DFT results

HSEsol predicts that CrB-type YGe (space group No. 63) has a unit cell volume of 176.3 Å³ and a number of atoms in the cell of 8.

PBEsol predicts that monoclinic Ag2CdPbS3Te (space group No. 8) has a unit cell volume (16 atoms) of 423.5 Å³.

MACE-MPA-0 (machine-learned potential) predicts that cubic LiHfPtAl (space group No. 216) has a unit cell volume (16 atoms) of 248.8 Å³.

r²SCAN gives rhombohedral KBaTiTaO6 (space group No. 160) a cell volume V (hexagonal axes, Z = 3) of 385.8 Å³.

r²SCAN gives tetragonal Au2Ag2Ga (space group No. 127) a cell volume V (10 atoms) of 186.0 Å³.

PET-OMat-S (machine-learned potential) gives tetragonal Pr2CuS4 (space group No. 139) a unit-cell volume of 302.9 Å³ and a number of formula units Z of 2.

PBEsol gives monoclinic Co5Ir (space group No. 12) a cell volume V (12 atoms) of 133.6 Å³.

MACE-MPA-0 (machine-learned potential) predicts that monoclinic WTi3O8 (space group No. 8) has a unit cell volume (24 atoms) of 295.8 Å³ and a volume per atom of 12.33 Å³.